SevenNet-0 (machine-learned potential) run on Ti2ZnSi in P4/mmm finished: unit cell volume = 58.67 Å³, number of formula units Z = 1
LDA run on AgCd2AlTe4 in I-42m finished: unit-cell volume (16 atoms) = 490.4 Å³, volume per atom = 30.65 Å³
r2SCAN run on PtZr8As4Te8 in R-3m finished: unit cell volume (hexagonal axes) = 1577 Å³, number of formula units Z = 3
r2SCAN+rVV10 run on ZrNI (zirconium nitride iodide) in P21/c finished: unit cell volume = 292.4 Å³, number of formula units Z = 4
r2SCAN+U run on double perovskite Sr2CaWO6 in P21/c finished: unit-cell volume (20 atoms) = 277.4 Å³
PBEsol run on NiSiP in F-43m finished: cell volume V = 161.9 Å³, number of formula units Z = 4, volume per atom = 13.50 Å³
r2SCAN run on CuIn3P2Se2 in P-4m2 finished: volume of the unit cell (8 atoms) = 201.4 Å³
PBEsol run on TlSbTeO6 in P312 finished: unit cell volume (9 atoms) = 149.2 Å³, volume per atom = 16.58 Å³
PET-OMAD-S (machine-learned potential) run on YPd2Al in P63/mmc finished: unit cell volume = 146.0 Å³, number of atoms in the cell = 8, volume per atom = 18.25 Å³
r2SCAN+rVV10 run on ZrNbSe4 in P2/m finished: cell volume = 141.7 Å³, number of atoms in the cell = 6
rev-vdW-DF2 run on YLuCl2Br4 in C2 finished: volume of the unit cell = 519.8 Å³, number of atoms in the cell = 16
r2SCAN run on Mn16Be8AlSi23 in P4mm finished: unit-cell volume = 507.4 Å³, number of formula units Z = 1
PET-OMat-S (machine-learned potential) run on InAu2Sb3 in P3m1 finished: cell volume V = 371.9 Å³, number of formula units Z = 2
r2SCAN run on BaHOCl in P63mc finished: volume of the unit cell (Z = 2) = 176.4 Å³
LDA run on AgMgInTe3 in Cm finished: volume of the unit cell (Z = 2) = 387.3 Å³, volume per atom = 32.27 Å³
r2SCAN run on Ti2FeRu3Rh2B2 in P2/m finished: cell volume = 248.6 Å³, number of atoms in the cell = 20
r2SCAN run on Sc3Zr3TaN8 in C2/m finished: unit cell volume (Z = 2) = 366.3 Å³
PBEsol run on Zr2Ru3CoSi2Ge in Amm2 finished: volume of the unit cell (Z = 2) = 265.4 Å³, volume per atom = 14.74 Å³
GFN1-xTB (tight binding) run on SiGe2 in P-6m2 finished: cell volume = 282.5 Å³, number of atoms in the cell = 12, volume per atom = 23.54 Å³
MACE-MPA-0 (machine-learned potential) run on MoInO4 in C2/c finished: unit cell volume (Z = 4) = 292.1 Å³
HSE06 run on Sc4LiAg3Se8 in I-4 finished: volume of the conventional unit cell = 694.4 Å³, number of atoms in the cell = 32, volume per atom = 21.70 Å³
r2SCAN+rVV10 run on NF3 (nitrogen trifluoride) in R3m finished: cell volume (hexagonal axes) = 171.0 Å³, number of formula units Z = 3
PBE run on cubic PZO in Pm-3m finished: unit cell volume (Z = 1) = 73.29 Å³
PBEsol run on MnCoN in Pnma finished: conventional cell volume (Z = 4) = 104.9 Å³, volume per atom = 8.742 Å³